DFT results

crystal  symmetry  method  electron DOS effective mass [m_e]  300 K effective density of conduction-band states N_C [cm^-3]  gap to the next-higher conduction band in the same spin channel [eV]  effective mass of holes [m_e]  effective hole mass for density of states calculations [m_e]  N_v at 300 K [cm^-3]
KGdMgTe3  Cmcm  r2SCAN+rVV10  18  1.9e+21  0.00  0.78  1.3  3.8e+19